DFT results

Q: What does MEAM (force field) give for Pd (+2.25% biaxial strain in the (001) plane)?
A: The energy relative to the unstrained cell is 5.828 meV/atom and the mean in-plane stress, positive in tension is 2.650 GPa.

Q: What does two-component LDA give for La<sub>2</sub>SrO<sub>4</sub> (space group R-3m)?
A: The positron lifetime in the perfect crystal is 159 ps.

Q: What does rev-vdW-DF2 give for a sheet of monoclinic GeP (2 layers)?
A: The cleavage energy is 0.43 J/m².

Task: estimate the r2SCAN+rVV10 result for AgLi<sub>3</sub>Te<sub>2</sub> (space group Pn-3m).
Answer: net moment 0.00 μB per atom